At the r²SCAN+DMFT at 600 K with a fixed double counting, paramagnetic level, MnW3B3 (space group #63) shows a PM-state E_gap (DMFT) of 0.0 eV, a highest DMFT-calculated instantaneous local moment along the quantization axis of 1.98 Bohr magnetons and a largest PM-state long-lived site magnetic moment along one axis calculated with DMFT of 0.70 Bohr magnetons.